Simulation summary

PET-OMat-S (machine-learned potential) predicts that GaAlZn2Y (P4/nmm) has a cell volume V (Z = 2) of 184.3 Å³ and a volume per atom of 18.43 Å³. PBE+D3(BJ) predicts that In3NAs2 (I-4m2) has a unit cell volume of 286.8 Å³ and a number of atoms in the cell of 12. r2SCAN+rVV10 predicts that SrRb2Sb4O12 (R-3) has a unit cell volume (hexagonal axes) of 874.4 Å³ and a number of atoms in the cell of 57. DFT (PBEsol) predicts that FeB-type HfSi has a cell volume of 133.4 Å³, a number of atoms in the cell of 8 and a volume per atom of 16.68 Å³. DFT (r2SCAN) predicts that pseudobrookite-type TiAl2O5 has a cell volume V (Z = 4) of 324.8 Å³ and a volume per atom of 10.15 Å³. rev-vdW-DF2 predicts that Cu2NiTa (P4/mmm) has a volume of the unit cell (4 atoms) of 51.81 Å³ and a volume per atom of 12.95 Å³. MACE-MPA-0+D3(BJ) (machine-learned potential) gives pyrochlore Hf2Y2O7 (Fd-3m) a unit-cell volume (Z = 8) of 1147 Å³. N12 gives PtBaTe (P-6m2) a cell volume of 84.68 Å³, a number of formula units Z of 1 and a volume per atom of 28.23 Å³.